Computed values

With r²SCAN with spin–orbit coupling, we obtain for LaInIrO₆ (P-31c, #163) a magneto-crystalline anisotropy energy density K_MCA of 3.57 MJ/m³ and an E_MCA of 2.9 meV per magnetic atom.
With PBE0, we obtain for Y on Hf's site next to interstitial F in monoclinic HfO2 (P21/c) (remark: the host may rearrange around Y_Hf–F_i(-1); Y_Hf–F_i can rearrange into a lower defect; the host may rearrange around F_i(0); F_i can rearrange into a lower defect) an association energy (Y_Hf′ + Fᵢ× ⇌ (Y_Hf–Fᵢ)′, positive means attraction) of 0.58 eV.